Task: estimate the r2SCAN result for HfTi3O8 (space group P-1, no. 2).
Answer: band edge's slope at 300 K (valence edge at a fixed lattice) 0.68 meV/K, band edge's zero point shift (valence edge at a fixed lattice) 330 meV and band edge's shift at 300 K (valence edge at a fixed lattice) 455 meV

Task: estimate the r2SCAN result for YTaO4 (space group P21/c, no. 14).
Answer: band edge's slope at 300 K (conduction edge at a fixed lattice) -0.30 meV/K, band edge's zero point shift (conduction edge at a fixed lattice) -280 meV and band edge's shift at 300 K (conduction edge at a fixed lattice) -327 meV

Q: What does r2SCAN give for Ag2Al2Te3Se (space group C2, no. 5)?
A: The band edge's slope at 300 K (conduction edge at a fixed lattice) is -0.19 meV/K, the band edge's zero point shift (conduction edge at a fixed lattice) is -24 meV and the band edge's shift at 300 K (conduction edge at a fixed lattice) is -66 meV.

Q: What does r2SCAN give for AgCuCdSiSe4 (space group I-4, no. 82)?
A: The band edge's slope at 300 K (valence edge at a fixed lattice) is 0.02 meV/K, the band edge's zero point shift (valence edge at a fixed lattice) is 21 meV and the band edge's shift at 300 K (valence edge at a fixed lattice) is 20 meV.